Computed values

## WMo3N4 in P-6m2
MACE-MPA-0 (machine-learned potential) results
volume of the unit cell (8 atoms): 79.51 Å³

## Ca2Ti2SnO8 in C2/m
MACE-MPA-0 (machine-learned potential) results
unit cell volume: 346.2 Å³
number of atoms in the cell: 26

## Lu6WO12 in R-3
r2SCAN meta-GGA results
unit cell volume (hexagonal axes): 727.9 Å³
number of atoms in the cell: 57

## HfW2TiO8 in Immm
r2SCAN meta-GGA results
unit cell volume: 271.2 Å³
number of formula units Z: 2

## beta-LiAsSe2
r2SCAN meta-GGA results
cell volume V: 364.0 Å³
number of atoms in the cell: 16

## NdTeSe2O in P4/nmm
r2SCAN meta-GGA results
unit cell volume (Z = 2): 233.9 Å³

## Cs4HgBi2 in P-3m1
r2SCAN+rVV10 results
unit-cell volume (7 atoms): 340.8 Å³
volume per atom: 48.69 Å³

## RbK2F3 in Immm
PET-MAD-S 1.6 (machine-learned potential) results
cell volume V: 251.5 Å³
number of atoms in the cell: 12

## Cu2Ge2Te3 in P6_3/mmc
r2SCAN+rVV10 results
unit cell volume (14 atoms): 373.5 Å³

## Ti2Pd3Cu2 in C2/m
r2SCAN meta-GGA results
volume of the unit cell (Z = 2): 197.5 Å³

## K2ZrAs2 in Ibam
r2SCAN+rVV10 results
unit cell volume (Z = 4): 673.4 Å³

## ReBe2 in Fd-3m
DFT (PBE) results
cell volume V (24 atoms): 236.4 Å³
volume per atom: 9.850 Å³

## TiZn3 in Pmmn
r2SCAN meta-GGA results
unit-cell volume (8 atoms): 118.1 Å³

## CsMg5Ge2Sb in P4_2/mnm
HSE06 hybrid DFT results
unit cell volume: 1012 Å³
number of atoms in the cell: 36

## In2GaO4 in Fd-3m
r2SCAN+rVV10 results
cell volume V: 720.2 Å³
number of atoms in the cell: 56
volume per atom: 12.86 Å³

## V2GaC in R3m
DFT (PBEsol) results
cell volume (hexagonal axes): 138.8 Å³
number of atoms in the cell: 12